Computed values

- tetragonal zirconium nitride iodide (ZrNI) (P4/nmm): rev-vdW-DF2 cell volume V (Z = 2) 131.8 Å³
- tetragonal PbBr6 (I4/mmm): DFT (r2SCAN) cell volume V 508.2 Å³, number of formula units Z 2, volume per atom 36.30 Å³
- trigonal LiMnAlF6 (P312): r2SCAN+U unit-cell volume (Z = 1) 95.31 Å³, volume per atom 10.59 Å³
- hexagonal lanthanum digermanide (LaGe2) (P6/mmm): DFT (LDA) unit cell volume 68.57 Å³, number of atoms in the cell 3